Computed values

compound & symmetry & method & result \\
\hline
Li4SrSb2 & R-3m & r2SCAN & conventional cell volume (hexagonal axes, Z = 3) 488.6 Å³ \\
KLiMgTe2 & I-4m2 & PBEsol & conventional cell volume (Z = 2) 298.9 Å³ \\
lambda-manganese dioxide & - & PBE & conventional cell volume (48 atoms) 535.7 Å³ \\
tetragonal SnGe$_4$SiN$_8$ & I$\bar{4}$ & PBEsol & conventional cell volume 324.7 Å³; number of atoms in the cell 28 \\
CuAl3 & P4/mmm & PBE & conventional cell volume (4 atoms) 60.49 Å³ \\
monoclinic CuPt$_2$S$_4$ (copper platinum sulfide) & P2/m & HSEsol & conventional cell volume (14 atoms) 244.3 Å³ \\
tetragonal ScRh$_2$NiB (scandium rhodium nickel boride) & P4/mmm & r2SCAN+rVV10 & conventional cell volume (Z = 1) 64.27 Å³; volume per atom 12.85 Å³ \\
monoclinic Rb$_2$PbCd$_2$Se$_4$ (rubidium lead cadmium selenide) & C2/m & PBEsol & conventional cell volume (Z = 2) 546.8 Å³; volume per atom 30.38 Å³ \\
cubic praseodymium arsenide & Fm$\bar{3}$m & HSEsol & conventional cell volume (Z = 4) 218.6 Å³ \\
demicheleite-(Br) (bismuth sulfide bromide) & - & r2SCAN+D4 & conventional cell volume 333.1 Å³; number of formula units Z 4 \\
hexagonal Rh-In compound RhIn & P6/mmm & r2SCAN & conventional cell volume 117.6 Å³; number of formula units Z 3; volume per atom 19.60 Å³ \\
orthorhombic Hf$_2$Zr$_3$Si$_5$ (hafnium zirconium silicide) & Cmcm & r2SCAN & conventional cell volume 692.4 Å³; number of formula units Z 4 \\
triclinic Sn$_2$Ti$_2$ZrHfS$_{12}$ & P1 & PET-OMat-S+D3(BJ) (machine-learned potential) & conventional cell volume 378.3 Å³; number of atoms in the cell 18 \\
rhombohedral cadmium cyanamide & R$\bar{3}$m & r2SCAN & conventional cell volume (hexagonal axes) 160.9 Å³; number of atoms in the cell 12 \\
CuPt-type AlInP$_2$ & - & PET-OMat-S (machine-learned potential) & conventional cell volume (hexagonal axes) 282.0 Å³; number of formula units Z 3; volume per atom 23.50 Å³ \\
triclinic zinc diphosphate & P$\bar{1}$ & HSE06 & conventional cell volume 125.1 Å³; number of atoms in the cell 11 \\
tetragonal Pt-Ni-Cu-Ru compound Pt$_2$Ni$_2$CuRu$_3$ & I4mm & MACE-MPA-0 (machine-learned potential) & conventional cell volume 214.7 Å³; number of formula units Z 2 \\
rhombohedral Sc$_2$TeSe & R3m & r2SCAN & conventional cell volume (hexagonal axes) 272.0 Å³; number of formula units Z 3; volume per atom 22.67 Å³ \\
monoclinic Er-Ni-Ga compound Er$_2$NiGa$_3$ & Cm & r2SCAN & conventional cell volume (Z = 2) 221.3 Å³ \\
trigonal Rh$_4$O$_3$ (rhodium oxide) & P321 & r2SCAN & conventional cell volume 906.3 Å³; number of atoms in the cell 77; volume per atom 11.77 Å³ \\
orthorhombic Mg$_2$Ir$_3$Si (magnesium iridium silicide) & Cmmm & r2SCAN & conventional cell volume 166.7 Å³; number of atoms in the cell 12; volume per atom 13.89 Å³ \\
monoclinic In$_2$Se$_3$S$_2$ & Cm & MACE-MPA-0+D3(BJ) (machine-learned potential) & conventional cell volume (Z = 2) 358.4 Å³ \\
monoclinic Zr$_2$HfGeO$_8$ & Cm & SevenNet-0 (machine-learned potential) & conventional cell volume (24 atoms) 330.5 Å³; volume per atom 13.77 Å³ \\
L12 Pt$_3$Ti & - & LDA & conventional cell volume (4 atoms) 57.96 Å³; volume per atom 14.49 Å³ \\